Calculated properties

At the PBEsol level, monoclinic InAuTe4 (space group C2/m, no. 12) (+3% biaxial strain in the (001) plane) shows a maximum distance from In to its first-shell neighbors of 2.997 angstrom and a (001) out-of-plane strain of -2.212 %.